DFT results

r2SCAN+rVV10 run on LiCu2TaTe4 (P-42m, No. 111) finished: bulk modulus = 23 GPa
r2SCAN+rVV10 run on C18H18CoN4O6 (P-1, No. 2) finished: hole mass (along [101]) = 23 m_e
r2SCAN+D3(BJ) run on WSSe (P3m1) finished: formation energy = -0.8 eV/atom
r2SCAN+rVV10 with HSE06 band edges run on zinc metaarsenite (ZnAs2O4) (P2_1/c, No. 14), Zn_As defect, site multiplicity 4, Wyckoff letter e, coordinates 0.01 0.73 0.09 (remark: further charges may be stable) finished: unpaired electrons (charge 0) = 1, unpaired electrons (charge -1) = 0.00
DFT (r2SCAN) run on MgCr2Se4 (Fd-3m, No. 227) finished: magnetic moment = 0.9 μB/atom
r2SCAN+rVV10 with HSE06 band edges run on BaLaAgSe2S (Cmcm, No. 63), Va_Ba defect, growth conditions giving the lowest defect formation energy finished: formation energy with Fermi level at valence band top (charge +2) = 2.59 eV, formation energy with Fermi level at valence band top (charge -1) = 2.90 eV, formation energy with Fermi level at valence band top (charge -2) = 3.44 eV
DFT (r2SCAN) run on LaNi2Al5 (011) surface (Immm, No. 71), terminated by half a layer of La over Al finished: work function = 3.2 eV
r2SCAN+rVV10 run on Pnma PbBr2(100)/F-43m CdSe(110) interface finished: work of separation = 0.39 J/m², shortest distance across = 2.74 Å, interface dipole = 0.28 eV
DFT (r2SCAN) run on AuIr(SO4)2 (C2/m, No. 12) finished: r2SCAN gap without the coupling = 1.80 eV
r2SCAN+rVV10 run on amorphous Si0.544C0.114N0.342:H (21 at.% H, 2.401 g/cc) (remark: a learned potential made the glass; this method failed its lab check; its conductivities tend to be low) finished: Allen-Feldman thermal conductivity at 300 K = 0.846 W/(m K), thermal diffusivity at 300 K = 0.448 mm²/s
r2SCAN+rVV10 shifted to the HSE06 gap run on Cs2SnBr4Cl2 (C2/m, No. 12) finished: refractive index at long wavelengths = 1.85, electronic permittivity = 3.43, refractive index at 589 nm = 1.91, birefringence at long wavelengths = 0.071, birefringence at 589 nm = 0.096, Abbe number = 18
DFT (r2SCAN) run on LaRhSn (Pnma) finished: states at Fermi level with spin-orbit coupling = 0.29 per eV per atom
r2SCAN with HSE06 band edges run on Hf3O3N2 (Cm, No. 8), C_N defect, Wyckoff position 2a (0.62, 0, 0.69) (remark: further charges may be stable) finished: transition level above valence band (+3/-1) = 1.47 eV, transition level below conduction band (+3/-1) = 2.96 eV
DFT (r2SCAN) run on Cu2HgGe0.267Sn0.733S4 (I-42m, No. 121), random substitutional alloy finished: mixing energy = 2.1 meV/atom, interaction parameter = 0.085 eV per shared site, density = 5.58 g/cm³, volume above Vegard's law = 0.0 %
DFT (r2SCAN) run on Mg2HfRh4Ga (P4/mmm, No. 123) finished: elastic constant (C11) = 283 GPa, elastic constant (C12) = 108 GPa, elastic constant (C13) = 119 GPa, elastic constant (C33) = 282 GPa, elastic constant (C44) = 84.9 GPa, elastic constant (C66) = 91.3 GPa
r2SCAN+rVV10 and r2SCAN run on AgIn4AlTe8 (P-42m, No. 111) finished: elastic constant (C11) = 43.5 GPa, elastic constant (C12) = 25.4 GPa, elastic constant (C13) = 22.9 GPa, elastic constant (C33) = 39.4 GPa, elastic constant (C44) = 18.9 GPa, elastic constant (C66) = 22.5 GPa
r2SCAN+rVV10 run on ZrH2I2Br2 (C2/m) finished: nearest neighbours (H–H) = 0.75 Å, nearest neighbours (Zr–Br) = 2.54 Å, nearest neighbours (Zr–I) = 2.92 Å
DFT (r2SCAN) run on Ag2HfTeO6 (Fm-3m, No. 225) finished: energy above hull = 35 meV/atom, cohesive energy = 4.72 eV/atom, density = 8.22 g/cm³, formation energy with spin-orbit coupling = -1.570 eV/atom
DFT (r2SCAN) run on K2U3O8(IO3)4 (001) surface (P-1, No. 2), terminated by OI (out of O3I) over 2 O (out of O3I) and I, from the bulk band edges finished: surface ionization energy = 5.8 eV
PET-MAD-S 1.6 (machine-learned potential) run on CaY2Pt3 (P4/mmm) finished: volume = 21 Å³/atom
r2SCAN+rVV10 run on Rb4CdCl6 (R-3c) finished: mean Bader charge (Rb) = 0.86 e, mean Bader charge (Cd) = 1.19 e, mean Bader charge (Cl) = -0.77 e
DFT (r2SCAN) run on La2Rh2Ga (Cmce) finished: plasma energy (a) = 3.3 eV, plasma energy (b) = 2.8 eV, plasma energy (c) = 3.6 eV
r2SCAN+rVV10 with HSE06 band edges run on film of Pnma GeSe(100) on Immm LiC(112) finished: valence offset (film less substrate) = 1.99 eV, conduction offset (film less substrate) = -1.32 eV
r2SCAN+U+rVV10 run on Cs3CoI5 (Pnma) finished: formation energy = -1.3 eV/atom